DFT results

| Formula | Symmetry | System | Functional | Result |
|---|---|---|---|---|
| PbZrO<sub>4</sub> | #13 | - | the Bethe-Salpeter equation (on r2SCAN's bands) | binding energy of the lowest singlet exciton by the Bethe-Salpeter equation 0.332 eV; height of the first bright exciton above the lowest singlet 65 meV; separation of the lowest singlet from the first that isn't dark 0.000 meV; total oscillator strength of the first bright exciton 0.36 per nm³; best-polarised oscillator strength of the first bright exciton 1.1 per nm³; height of the lowest singlet exciton above the lowest triplet 113.5 meV |
| (Se<sub>4</sub>)(SO<sub>3</sub>F)<sub>2</sub> | #12 | - | the Bethe-Salpeter equation (on r2SCAN's bands) | binding energy of the lowest singlet exciton by the Bethe-Salpeter equation 0.739 eV; height of the first bright exciton above the lowest singlet 0.000 meV; separation of the lowest singlet from the first that isn't dark 0.000 meV; total oscillator strength of the first bright exciton 0.97 per nm³; best-polarised oscillator strength of the first bright exciton 2.9 per nm³; height of the lowest singlet exciton above the lowest triplet 779.3 meV |
| CuGaF<sub>4</sub> | #14 | - | the Bethe-Salpeter equation (on r2SCAN's bands) | binding energy of the lowest singlet exciton by the Bethe-Salpeter equation 1.266 eV; height of the first bright exciton above the lowest singlet 1076 meV; separation of the lowest singlet from the first that isn't dark 810 meV; total oscillator strength of the first bright exciton 0.38 per nm³; best-polarised oscillator strength of the first bright exciton 1.1 per nm³; height of the lowest singlet exciton above the lowest triplet 736.0 meV |
| Sr2Al3O6 | I-43m | gap: G0W0 | the Bethe-Salpeter equation (on r2SCAN's bands) | binding energy of the lowest singlet exciton by the Bethe-Salpeter equation 0.282 eV; separation of the first bright exciton from the lowest singlet 0.000 meV; separation of the lowest singlet from the first that isn't dark 0.000 meV; total oscillator strength of the first bright exciton 2.88 per nm³; best-polarised oscillator strength of the first bright exciton 2.9 per nm³; height of the lowest singlet exciton above the lowest triplet 645.2 meV |
| RbCdCl3 | Pnma | gap: G0W0 | the Bethe-Salpeter equation (on r2SCAN's bands) | binding energy of the lowest singlet exciton by the Bethe-Salpeter equation 0.814 eV; height of the first bright exciton above the lowest singlet 0.000 meV; separation of the lowest singlet from the first that isn't dark 0.000 meV; total oscillator strength of the first bright exciton 0.70 per nm³; best-polarised oscillator strength of the first bright exciton 2.1 per nm³; height of the lowest singlet exciton above the lowest triplet 358.8 meV |